DFT (r2SCAN) run on rhombohedral HgGeF₆ [R3̄] finished: unit cell volume (hexagonal axes, 24 atoms) = 321.4 Å³
PET-OMat-S+D3(BJ) (machine-learned potential) run on orthorhombic BaLaCuS₃ (barium lanthanum copper sulfide) [Cmcm] finished: unit cell volume (Z = 4) = 583.1 Å³